Calculated properties

Task: estimate the LDA result for Fe4IrRhSi2 (P-4m2).
Answer: magnetic moment 1.12 μ_B/atom

Q: What does GGA-PBEsol give for tetragonal Fe-Ir-Zn compound FeIr$_2$Zn (P4/mmm) (+1% biaxial strain in the (001) plane)?
A: The magnetic moment is 0.00 μ_B/atom.

Task: estimate the r²SCAN+rVV10 result for trigonal mercury neptunium tin bromide HgNpSnBr$_6$ (P312).
Answer: magnetic moment 0.33 μ_B/atom

Task: estimate the r²SCAN result for orthorhombic Sc-Zn-In compound Sc$_6$Zn$_5$In (Immm).
Answer: magnetic moment 0.00 μ_B/atom

Q: What does r²SCAN give for orthorhombic tantalum manganese silicide TaMnSi (Amm2)?
A: The magnetic moment is 0.00 μ_B/atom.

Q: What does r²SCAN give for tetragonal bismuth gallium ruthenium oxide BiGaRuO$_6$ (P4$_2$nm)?
A: The magnetic moment is 0.00 μ_B/atom.

Task: estimate the EV93 result for orthorhombic iron germanide Fe$_5$Ge$_2$ (Ibam) (+2% biaxial strain in the (001) plane).
Answer: magnetic moment 1.50 μ_B/atom

Task: estimate the HSE result for tetragonal copper manganese hafnium sulfide Cu$_2$MnHfS$_4$ (I-42m) (+2% biaxial strain in the (010) plane).
Answer: magnetic moment 0.00 μ_B/atom

Q: What does GGA-PBEsol give for La2CuN3 (Immm) (+2.4% biaxial strain in the (100) plane)?
A: The magnetic moment is 0.03 μ_B/atom.

Task: estimate the r²SCAN result for tetragonal La-Sc-Mg compound La$_2$ScMg$_5$ (I4/mmm).
Answer: magnetic moment 0.09 μ_B/atom

Q: What does r²SCAN give for VMn2Co (P4/mmm)?
A: The magnetic moment is 1.23 μ_B/atom.

Q: What does r²SCAN give for hexagonal Fe$_{24}$BP$_{11}$ (P-62m)?
A: The magnetic moment is 1.11 μ_B/atom.

Task: estimate the r²SCAN result for orthorhombic BaSrY$_4$Cu$_2$O$_{10}$ (Pmc2$_1$).
Answer: magnetic moment 0.00 μ_B/atom

Q: What does r²SCAN give for monoclinic Pt$_2$P$_2$S$_3$ (C2/c)?
A: The magnetic moment is 0.00 μ_B/atom.

Task: estimate the r²SCAN result for rhombohedral Zr-Ni-In compound ZrNi$_9$In$_2$ (R-3m).
Answer: magnetic moment 0.21 μ_B/atom

Q: What does r²SCAN+rVV10 give for triclinic C$_7$H$_8$MnN$_4$O$_3$ (P-1)?
A: The magnetic moment is 0.00 μ_B/atom.

Task: estimate the r²SCAN result for triclinic potassium lithium tin fluoride KLi$_2$SnF$_8$ (P-1).
Answer: magnetic moment 0.08 μ_B/atom

Q: What does r²SCAN+U+rVV10 give for triclinic barium manganese tin bromide BaMnSn$_2$Br$_8$ (P-1)?
A: The magnetic moment is 0.00 μ_B/atom.

Q: What does GGA-PBEsol give for orthorhombic Mn-Co-Al compound Mn$_2$Co$_3$Al (Cmmm) (+0.75% biaxial strain in the (100) plane)?
A: The magnetic moment is 1.34 μ_B/atom.

Task: estimate the r²SCAN+rVV10 result for Bi2CoTe5 (P-3).
Answer: magnetic moment 0.00 μ_B/atom

Q: What does r²SCAN give for monoclinic zirconium titanium nitride Zr$_2$TiN$_2$ (C2/m)?
A: The magnetic moment is 0.00 μ_B/atom.

Q: What does GGA-PBEsol give for trigonal WCrSi$_4$C$_6$ (P3m1) (+0.8% biaxial strain in the (0001) plane)?
A: The magnetic moment is 0.16 μ_B/atom.

Task: estimate the r²SCAN result for tetragonal Fe-Ir-Pd compound FeIrPd$_2$ (I4/mmm).
Answer: magnetic moment 1.27 μ_B/atom

Task: estimate the r²SCAN result for cubic La-Y-Fe compound LaYFe$_4$ (F-43m).
Answer: magnetic moment 1.34 μ_B/atom